Calculations on ordered Cd0.625Zn0.375Te [Cm, No. 8] with Stillinger-Weber (force field) yield a unit-cell volume of 1017 Å³ and a number of atoms in the cell of 32.
With r2SCAN, we obtain for the Eu-Ni compound EuNi2 [Fd-3m, No. 227] a unit-cell volume (Z = 8) of 375.6 Å³.
Calculations on ZnCo2Se4 (zinc cobalt selenide) [Fd-3m, No. 227] with r2SCAN yield a unit-cell volume of 1035 Å³ and a number of atoms in the cell of 56.
Calculations on the Pd-Ga compound Pd2Ga [P-62m, No. 189] with r2SCAN yield a unit-cell volume (Z = 3) of 132.5 Å³.
Calculations on PbB4O7 [Pmn21, No. 31] with MACE-MPA-0 (a learned potential that was trained on PBE), at its own relaxed structure and not DFT's yield a unit-cell volume (Z = 2) of 211.2 Å³ and a volume per atom of 8.800 Å³.
With PBEsol, we obtain for Na6As (sodium arsenide) [R-3m, No. 166] a unit-cell volume (hexagonal axes) of 578.1 Å³ and a number of atoms in the cell of 21.
Calculations on willemite-II Si3N4 [I-43d, No. 220] with PET-OMAD-S+D3(BJ) (machine-learned potential) yield a unit-cell volume (Z = 4) of 265.5 Å³ and a volume per atom of 9.482 Å³.
With HSEsol+SOC, we obtain for the Zn-In-Sn compound Zn2InSn2 [I4/mmm, No. 139] a unit-cell volume (Z = 2) of 228.8 Å³ and a volume per atom of 22.88 Å³.